With DFT (r2SCAN), we obtain for orthorhombic KNaGeF6 in Pnma an energy above hull of 13 meV/atom, a cohesive energy of 4.18 eV/atom and a density of 3.22 g/cm³.
Calculations on triclinic Ca4Ti3SnSi4O20 in P-1 with hybrid DFT (HSE06) yield an electronic permittivity of 3.58, a refractive index of 1.89, a birefringence of 0.119, a reflectance below the gap of 0.095 and an electronic polarisability of 41.3 Å³ per formula unit.
With hybrid DFT (HSE06), we obtain for rhombohedral K3LiPb3O8 in R-3m a theoretical band gap of 2.35 eV.
With DFT (r2SCAN), we obtain for the (001) surface of Ca2MnO4 in I4/mmm a surface energy of 0.94 J/m².
Calculations on hematophanite (Pb4Fe3O8Cl) with r2SCAN+U and HSE06 (remark: has imaginary modes) yield an electronic permittivity of 6.01, a refractive index of 2.45, a birefringence of 0.051, a reflectance below the gap of 0.177, an electronic polarisability of 35.3 Å³ per formula unit and a highest polar longitudinal frequency of 692 cm-1.
With DFT (LDA), we obtain for tetragonal ZrAl in P4/mmm an energy of formation of -0.47 eV per atom. Measurements on ZrAl (Cmcm) find a formation enthalpy of -85 kJ/mol.
Calculations on Y2Cu12Al5 in R-3m with DFT (r2SCAN) yield a reflectance (450 nm) of 45 %, a reflectance (550 nm) of 63 %, a reflectance (633 nm) of 68 % and a reflectance (650 nm) of 69 %.
With DFT-PBEsol, we obtain for tetragonal CaSiAs2 in I-42d a lowest optical phonon at the zone centre (negative if imaginary) of 56.89 cm⁻¹.
Calculations on CaCd3O4 in Pm-3m with r2SCAN shifted to the HSE06 gap yield a direct absorption at 589 nm of 0.00 per μm and an efficiency of an ideal solar cell 0.5 μm thick by direct absorption of 5.6 %.
Calculations on Föppl-structure lithium peroxide (+4.5% shear strain between [0001] and [11-20]) with HSE06+BSE yield a binding energy of the lowest direct exciton of 2.553 eV.
Calculations on ZnRuO4 in P2/c with hybrid DFT (HSE06) yield a theoretical band gap of 1.18 eV.
Calculations on a (0001)-oriented hexagonal UCr6P4 surface in P-6m2 (outermost layer Cr3P3, subsurface UCr3P) with DFT (r2SCAN) yield a work function of 4.58 eV.
With r2SCAN+U, we obtain for trigonal Rb3CrV2O8 in P-3m1 a distance to the next valence band of its spin of 0.07 eV.
Calculations on monoclinic ordered Ba0.5Ca0.5AgAs0.25P0.75 in Cm with PET-MAD-S 1.6 (machine-learned potential) yield an energy of formation of -0.89 eV per atom.
With r2SCAN+rVV10, we obtain for monoclinic ScNbF7 in P21 an energy of formation of -3.71 eV per atom.
Calculations on monoclinic AgGa5Al4 in C2/m with DFT (r2SCAN) yield a plasma frequency of 7.02 eV, a rms Fermi velocity of 10.1 ×10⁵ m/s, a resistivity times mean free path of 10.9 ×10⁻¹⁶ Ω m², a lowest plasma frequency of 5.14 eV, a highest plasma frequency of 8.26 eV and a resistivity times mean free path along best axis of 8.45 ×10⁻¹⁶ Ω m².
Calculations on BaPd3In5 in Cmcm with DFT (r2SCAN) yield a states at the Fermi level per eV per atom of its element (Ba 5d) of 0.49, a states at the Fermi level per eV per atom of its element (Pd 4d) of 0.20, a states at the Fermi level per eV per atom of its element (In 5s) of 0.067 and a states at the Fermi level per eV per atom of its element (In 5p) of 0.42.
Calculations on triclinic Cu3Mo2O8(OH)2 in P-1 with DFT (r2SCAN) yield an elastic constant (C24) of -2.3 GPa, an elastic constant (C25) of -7.8 GPa, an elastic constant (C26) of -2.7 GPa, an elastic constant (C34) of 2.0 GPa, an elastic constant (C35) of -6.2 GPa and an elastic constant (C36) of -2.1 GPa.
Calculations on Ca3MgSe4 in P4/mmm with r2SCAN+rVV10 yield a nearest neighbours (Mg–Se) of 2.78 Å and a nearest neighbours (Ca–Se) of 2.84 Å.
Calculations on Sb2(SO4)3 in P21/c with DFT (r2SCAN) yield an energy above hull of 6 meV/atom, a cohesive energy of 4.20 eV/atom, a density of 3.48 g/cm³ and a formation energy with spin-orbit coupling of -1.372 eV/atom. In the lab, Sb2(SO4)3 (P21/c) shows a formation enthalpy of -574.2 kcal/mol, or -1.465 eV/atom (298 K).
Calculations on monoclinic Ba2NiP2 in C2/m with r2SCAN+rVV10 yield a bulk modulus of 57 GPa.
Calculations on a random alloy of Mg0.889Zn0.111Te in F-43m with r2SCAN+rVV10 yield a volume of 32.8 Å³ per atom.
Calculations on glassy SiC0.351 (ρ = 2.487 g/cm³) with r2SCAN+rVV10 (remark: a learned potential made the glass) yield a Young's modulus of 160 GPa, a mean bond length of 2.142 Å, a formation energy of 0.237 eV/atom and a pressure of -3.8 GPa.
Calculations on Pt3SO5 in R3 with RPA@r2SCAN yield an energy of mixing from PtO2 and PtS2 in the P-3m1 structure of 47.23 meV/atom.
Calculations on wurtzite beryllium oxide with r2SCANh yield a Debye temperature of 1294 K. When it is measured, the Debye temperature is 1173 K.
Calculations on antiperovskite Pr3AlC with DFT (r2SCAN) yield an electrons per atom (filled shells, Pr 5d) of 2.0, a band centre from the Fermi level (filled shells, Pr 5d) of -1.50 eV, an electrons per atom (filled shells, Al 3p) of 2.5, a band centre from the Fermi level (filled shells, Al 3p) of -0.85 eV, an electrons per atom (filled shells, C 2p) of 3.1 and a band centre from the Fermi level (filled shells, C 2p) of -1.72 eV.
Calculations on the (0001) surface of Mn2TiO6 in P-31m (ending in half a plane of Ti over 3 O) with r2SCAN+U yield a surface energy of 1.15 J/m².
Calculations on orthorhombic Zr2TaAu in Pmmm with DFT (r2SCAN) yield a mean Bader charge (Zr) of 1.15 e, a mean Bader charge (Ta) of -0.81 e and a mean Bader charge (Au) of -1.49 e.
Calculations on CaLuNi2Al4 in Amm2 with DFT (r2SCAN) yield a states at the Fermi level of 0.46 per eV per atom.
Calculations on orthorhombic FeAl2TeO8 in Cmmm (at 300 K) with r2SCAN+U yield a lattice thermal conductivity (a) of 42 W/(m K), a lattice thermal conductivity (b) of 25 W/(m K) and a lattice thermal conductivity (c) of 50 W/(m K).
With hybrid DFT (HSE06), we obtain for rhombohedral NiCoCm2O6 in R-3 a theoretical band gap of 1.52 eV.
Calculations on tetragonal CuGaAl in P42/mmc with DFT (r2SCAN) yield an interband ε2 (3 eV) of 14 and an interband ε2 (5 eV) of 5.7.